First-principles data

We ran r2SCAN on the (011) Ca2PbO4 surface in Pbam, No. 55 and found that its specific surface energy is 1.24 J/m^2.
When the (100) tavorite LiNi(SO4)F surface is calculated with r2SCAN+U, the specific surface energy is 0.59 J/m^2.
We ran r2SCAN on the (101) surface of RbKBi2O6 in P4/mmm (remark: perhaps lowered by a distortion) and found that its specific surface energy is 0.83 J/m^2.
When the (001) tetragonal FeSi2 surface (20.4 Å thick) is calculated with LDA (remark: doubtful: it includes the strain energy of another functional's geometry), the specific surface energy is 2.42 J/m^2.
When the (0001) Ba2Mg(BO3)2 surface in R-3m, No. 166 (outermost layer Ba, subsurface BO3) is calculated with r2SCAN, the specific surface energy is 0.44 J/m^2.
We ran PBEsol on the (110) ordered CoGa0.8Al0.2 surface in P4/mmm, No. 123 (8.0 Å thick) and found that its specific surface energy is 1.87 J/m^2.
We ran r2SCAN on the (001) Nb2GeSiSb2 surface in P-4m2, No. 115 (outermost layer Sb, subsurface Nb) and found that its specific surface energy is 0.91 J/m^2.
We ran PBEsol on the (10-10) Mn5Co surface in P-62m, No. 189 (3.7 Å thick) (remark: doubtful) and found that its specific surface energy is 3.49 J/m^2.